Sc3BeC4 [Immm] was studied in DFT-PBEsol, where its unit cell volume (Z = 2) equals 171.5 Å³. Within DFT (r2SCAN), CaTi(BO3)2 [R-3] is found to have a cell volume V (hexagonal axes) of 313.5 Å³ and a number of atoms in the cell of 30. Within hybrid DFT (HSE06), Co2PtAl4 [Imm2] is found to have a unit cell volume (14 atoms) of 184.8 Å³. PtSnSe4 [P-3m1] was studied in HSE06+D3, where its unit-cell volume equals 131.5 Å³ and its number of formula units Z equals 1. CaIrB [P-6m2] was studied in N12, where its unit cell volume (3 atoms) equals 49.01 Å³. PtNiSi [P6_3/mmc] was studied in DFT-PBE, where its cell volume V equals 77.43 Å³ and its number of formula units Z equals 2. Cd2HgSe3 [Cmc2_1] was studied in N12, where its unit cell volume equals 692.6 Å³ and its number of formula units Z equals 4. Within r2SCAN+rVV10, potassium sulfide [P6_3/mmc] is found to have a unit cell volume of 165.5 Å³ and a number of atoms in the cell of 6. Within GFN1-xTB (tight binding), titanium monosulfide [P-6m2] is found to have a cell volume (2 atoms) of 31.32 Å³. Ti2Mn2FeAl [Cmcm] was studied in DFT (r2SCAN), where its cell volume (24 atoms) equals 344.9 Å³. Within DFT (r2SCAN), Ru4O5 [Cmcm] is found to have a cell volume of 378.4 Å³ and a number of formula units Z of 4. Within DFT-PBEsol, Ge3Sn3C2 [Pmm2] is found to have a cell volume V of 157.0 Å³, a number of formula units Z of 1 and a volume per atom of 19.62 Å³. ScIr2Cd [Fm-3m] was studied in DFT (r2SCAN), where its volume of the unit cell (16 atoms) equals 265.9 Å³ and its volume per atom equals 16.62 Å³. Zr2Ag [I4/mmm] was studied in DFT (r2SCAN), where its unit cell volume equals 127.8 Å³ and its number of atoms in the cell equals 6. Within MACE-MPA-0 (machine-learned potential), RhCu5Ir3 [Imm2] is found to have a unit cell volume (18 atoms) of 236.5 Å³ and a volume per atom of 13.14 Å³. epsilon-Hf3N2 was studied in OFR2, where its volume of the conventional unit cell (hexagonal axes) equals 204.1 Å³, its number of formula units Z equals 3 and its volume per atom equals 13.60 Å³. Within PET-OMAD-S (machine-learned potential), ordered Zr0.5Ti0.5O2 [P2_1] is found to have a cell volume V of 122.2 Å³ and a number of atoms in the cell of 12. Within hybrid DFT (HSE06), ordered CaSi0.5Ge0.5O3 [Fm-3m] is found to have a unit cell volume of 388.3 Å³ and a number of atoms in the cell of 40. BeCoSiO4 [I-4] was studied in r2SCAN+U, where its volume of the conventional unit cell (14 atoms) equals 145.9 Å³. Within DFT-PBEsol, GePb3C4 [R3m] is found to have a unit cell volume (hexagonal axes) of 394.4 Å³ and a number of atoms in the cell of 24. lithium aluminate [I-42d] was studied in hybrid DFT (HSE06), where its unit cell volume (Z = 4) equals 161.3 Å³ and its volume per atom equals 10.08 Å³. Within SevenNet-0 (machine-learned potential), CsInTe [P3m1] is found to have a unit cell volume of 143.6 Å³ and a number of formula units Z of 1. PbGeTi2O6 [I4mm] was studied in vdW-DF, where its unit cell volume equals 292.1 Å³ and its number of formula units Z equals 2. Ta2W2Ru [C2/m] was studied in r2SCAN+SOC, where its unit-cell volume (10 atoms) equals 161.8 Å³.